FeO5RuSc [P21/c, monoclinic] by r2SCAN+U => unit-cell volume (32 atoms) 440.3 Å³, volume per atom 13.76 Å³
BeCl3Li [C2/m, monoclinic] by r2SCAN+rVV10 => unit cell volume (20 atoms) 381.2 Å³, volume per atom 19.06 Å³
Ni6TaTi [P-6m2, hexagonal] by r²SCAN => volume of the unit cell 93.68 Å³, number of formula units Z 1
GaInS3 [Cmc21, orthorhombic] by rev-vdW-DF2 => cell volume V (20 atoms) 452.0 Å³
HfN4Tm3 [Cmmm, orthorhombic] by r²SCAN => volume of the conventional unit cell (16 atoms) 207.7 Å³, volume per atom 12.98 Å³
AsCoNi [P-62m, hexagonal] by r²SCAN => volume of the unit cell 106.7 Å³, number of formula units Z 3
Na2BaSrAs2 [P-4m2] by CAM-B3LYP => cell volume (6 atoms) 198.3 Å³
CaPt4Y3Zn2 [C2, monoclinic] by HSE06 => unit cell volume (Z = 2) 414.7 Å³
BeHg4SSe4 [R3m, rhombohedral] by r²SCAN => cell volume (hexagonal axes, 30 atoms) 787.4 Å³
HfNbTi2C4 [P2/m] by r²SCAN => volume of the unit cell 88.04 Å³, number of formula units Z 1
Cs6O9W2 [Fm-3m, cubic] by r²SCAN => unit cell volume 1831 Å³, number of formula units Z 4
GeSi5 [Imm2, orthorhombic] by MACE-MPA-0 (machine-learned potential) => conventional cell volume (12 atoms) 250.6 Å³